First-principles data

According to DFT-r2SCAN, AuAlGeSe<sub>4</sub> (Pccm) has a cell volume V (14 atoms) of 392.0 Å³.
According to DFT-r2SCAN, NH4Y(SO4)2·H2O (P21/c) has a cell volume V (Z = 4) of 763.8 Å³.
At the DFT-PBEsol level, MoCo<sub>2</sub> (I4<sub>1</sub>/amd) shows a cell volume V (24 atoms) of 278.5 Å³ and a volume per atom of 11.60 Å³.
According to DFT (LDA), YGa2 (P6/mmm) has a cell volume V (Z = 1) of 58.95 Å³ and a volume per atom of 19.65 Å³.
At the r2SCAN+rVV10 level, TeO<sub>2</sub> (P2<sub>1</sub>/c) shows a cell volume V (12 atoms) of 219.0 Å³.
According to DFT-HSE06, CdZnSn<sub>2</sub>O<sub>6</sub> (R3) has a cell volume V (hexagonal axes) of 365.0 Å³, a number of formula units Z of 3 and a volume per atom of 12.17 Å³.
According to r2SCAN+rVV10, TlCl (Cmcm) has a cell volume V (Z = 4) of 235.4 Å³.
At the DFT-r2SCAN level, Cd2Mg4Se3Te3 (P3m1) shows a cell volume V of 366.2 Å³ and a number of formula units Z of 1.
According to DFT-HSE06, TiVGe2Si2 (F222) has a cell volume V of 335.6 Å³ and a number of formula units Z of 4.
At the PET-OMAD-S (machine-learned potential) level, Pb<sub>2</sub>TeS (P-4m2) shows a cell volume V (4 atoms) of 159.2 Å³ and a volume per atom of 39.79 Å³.
According to DFT-r2SCAN, Na2Nb2TeS3 (P3m1) has a cell volume V (8 atoms) of 156.8 Å³ and a volume per atom of 19.60 Å³.
At the DFT-r2SCAN level, Pr<sub>2</sub>MgPtO<sub>6</sub> (P2<sub>1</sub>/c) shows a cell volume V of 246.8 Å³ and a number of formula units Z of 2.
According to r2SCAN+D3, CsLaP<sub>4</sub>O<sub>12</sub> (P2<sub>1</sub>) has a cell volume V (36 atoms) of 585.7 Å³.
At the DFT-r2SCAN level, CeTi<sub>2</sub>O<sub>6</sub> (C2/c) shows a cell volume V (36 atoms) of 423.7 Å³.
According to DFT-r2SCAN, Pb<sub>6</sub>SnSTe<sub>6</sub> (R3m) has a cell volume V (hexagonal axes, 42 atoms) of 1396 Å³.
At the DFT-r2SCAN level, Ag2CdSnTe3S (Cm) shows a cell volume V (Z = 2) of 501.0 Å³.
At the DFT-PBEsol level, WSiGe (Amm2) shows a cell volume V of 173.0 Å³, a number of formula units Z of 4 and a volume per atom of 14.42 Å³.
According to DFT-PBEsol, BaZnAsH (P3m1) has a cell volume V (Z = 1) of 79.39 Å³.
At the DFT-HSE06 level, spinel Sn<sub>3</sub>N<sub>4</sub> shows a cell volume V of 728.6 Å³ and a number of atoms in the cell of 56.
At the DFT-r2SCAN level, sudburyite (PdSb) (P63/mmc) shows a cell volume V of 82.49 Å³, a number of formula units Z of 2 and a volume per atom of 20.62 Å³.
At the SG4 level, CaGaSi (Imma) shows a cell volume V (Z = 4) of 224.5 Å³ and a volume per atom of 18.71 Å³.
According to DFT-PBEsol, Pb<sub>2</sub>Sn<sub>2</sub>MgSe<sub>5</sub> (R3m) has a cell volume V (hexagonal axes, Z = 3) of 781.5 Å³.
At the DFT-PBE level, Be<sub>7</sub>Dy<sub>3</sub>Mn<sub>2</sub> (R-3m) shows a cell volume V (hexagonal axes) of 504.4 Å³ and a number of formula units Z of 3.
According to DFT-PBE, SnGeSiO<sub>6</sub> (P2) has a cell volume V of 159.3 Å³ and a number of atoms in the cell of 9.